compound & space group & system & functional & result \\
\hline
TiTaFeCo & F-43m & neutral Ta-on-Fe antisite, 32-atom cell & OFR2 & DOS within ~0.4 eV of EF 0.708 states/eV per atom; DOS spin polarization near EF 53.24 %; largest atomic spin magnetic moment 1.158 Bohr magnetons \\
alpha-Sn & Fd-3m & - & LDA & DOS within ~0.4 eV of EF 0.057 states/eV per atom \\